Compound & Symmetry & Functional & Remark & Result \\
\hline
ScVAlC & P6̄m2 & PET-OMat-S (machine-learned potential) & - & cell volume 115.2 Å³; number of formula units Z 2 \\
LiCuZnGeS4 & Pc & DFT-HSE06 & - & cell volume 312.8 Å³; number of formula units Z 2 \\
alpha-MoSi2 & I4/mmm & PET-MAD-S 1.6 (machine-learned potential) & - & cell volume 79.72 Å³; number of atoms in the cell 6 \\
tungsten trioxide (WO₃) & P4̄2₁m & DFT-HSE06 & - & cell volume 221.8 Å³; number of formula units Z 4 \\
InGa₂Sb₃As₆ & P3m1 & rev-vdW-DF2 & - & cell volume 350.1 Å³; number of atoms in the cell 12; volume per atom 29.17 Å³ \\
TiSiC₂ & P6₃mc & MACE-MPA-0 (machine-learned potential) & - & cell volume (8 atoms) 94.83 Å³ \\
AlGaTeSe & Pm & PET-OMat-S+D3(BJ) (machine-learned potential) & - & cell volume (8 atoms) 217.6 Å³; volume per atom 27.19 Å³ \\
Au₂AlFeO₄ & R3̄m & DFT-PBEsol & doubtful & cell volume (hexagonal axes, 24 atoms) 262.2 Å³ \\
KSr₂O₆I & R3̄ & DFT-PBEsol & - & cell volume (hexagonal axes) 462.0 Å³; number of formula units Z 3 \\
TiMnMo & Imma & PET-OMat-S (machine-learned potential) & - & cell volume 178.1 Å³; number of atoms in the cell 12 \\
Cu3Au-type Pt₃In & - & DFT-PBE & - & cell volume 66.38 Å³; number of atoms in the cell 4; volume per atom 16.59 Å³ \\
Ag₃Mg₂RuO₆ & C2/m & DFT-r2SCAN & - & cell volume 280.3 Å³; number of formula units Z 2 \\